First-principles data

ZrHf3CN3 (Pm-3m), +0.8% equibiaxial strain in (110) / DFT-HSE06 / electronic DOS in a window of about ±0.2 eV centered on the Fermi energy 0.218 states/eV per atom / ΔE vs. the undeformed cell 2.772 meV atom⁻¹ / average in-plane stress (σxx + σyy)/2 (tensile > 0) 4.662 GPa
Ga5IrSc2 (I4/mmm) / DFT-r2SCAN / computed band-gap energy 0.0 eV
In3LiCl4 (Pmn21) / r²SCAN+rVV10 / computed direct band gap 1.60 eV
TlLuTe2 (R-3m), Pm on Lu's site, in the growth that favours it most / r²SCAN+rVV10 with HSE06 band edges / defect formation energy at mid-gap 0.09 eV